Q: What does WC give for α-cristobalite GeO2 in P41212, tetragonal?
A: The volume of the unit cell is 179.4 Å³, the number of atoms in the cell is 12 and the volume per atom is 14.95 Å³.

Task: estimate the WC result for Cd2Mg3ZnS2Se4 in P1.
Answer: volume of the unit cell 300.4 Å³ and number of formula units Z 1

Task: estimate the r2SCAN+rVV10 result for RhAuBi4 in C2/m, monoclinic.
Answer: volume of the unit cell (Z = 4) 620.4 Å³

Task: estimate the r2SCAN+rVV10 result for AlGeSe in P-3m1.
Answer: volume of the unit cell (Z = 2) 144.9 Å³

Task: estimate the r2SCAN result for CeScGe in I4/mmm.
Answer: volume of the unit cell 302.6 Å³ and number of atoms in the cell 12

Task: estimate the LDA result for BeNi2Si in P4/mmm, tetragonal.
Answer: volume of the unit cell (Z = 1) 38.30 Å³ and volume per atom 9.574 Å³

Task: estimate the MACE-MPA-0+D3(BJ) (machine-learned potential) result for CO2 in Pbcn, orthorhombic.
Answer: volume of the unit cell 209.9 Å³ and number of formula units Z 4

Task: estimate the rigid-ion Morse (force field) result for BaSr2Zn3O6 in C2, monoclinic.
Answer: volume of the unit cell 381.2 Å³ and number of formula units Z 2

Task: estimate the HSE06 result for Cs2PbZn2S4 in C2/m.
Answer: volume of the unit cell 507.0 Å³ and number of formula units Z 2

Task: estimate the HSE06 result for SrSi in R-3m, rhombohedral.
Answer: volume of the unit cell (hexagonal axes) 364.8 Å³ and number of formula units Z 6

Q: What does vdW-DF2 give for SnGeS3 in P21/c?
A: The volume of the unit cell (20 atoms) is 569.2 Å³ and the volume per atom is 28.46 Å³.

Q: What does MACE-MPA-0+D3(BJ) (machine-learned potential) give for SbSeBr in P63mc, hexagonal?
A: The volume of the unit cell (6 atoms) is 183.4 Å³.

Task: estimate the LDA result for ScPb3S4 in Pm-3m, cubic.
Answer: volume of the unit cell (8 atoms) 184.7 Å³

Q: What does PBE+U give for CrSnNbO6 in R3, rhombohedral?
A: The volume of the unit cell (hexagonal axes, Z = 9) is 1107 Å³.

Q: What does rev-vdW-DF2 give for SnCl4 in P2/c, monoclinic?
A: The volume of the unit cell (10 atoms) is 271.5 Å³ and the volume per atom is 27.15 Å³.

Task: estimate the PET-MAD-S 1.6 (machine-learned potential) result for Ti3IrCuIn3 in P-6, hexagonal.
Answer: volume of the unit cell (8 atoms) 140.0 Å³